DFT results

monoclinic C15H17Cl2NO [Cc, #9] was studied in r2SCAN+rVV10, where its splitting of the top two valence bands equals 0.00 eV.
Within r2SCAN+rVV10, tetragonal La4SnAs2 [I-42d, #122] is found to have a formation enthalpy of -1.32 eV atom⁻¹.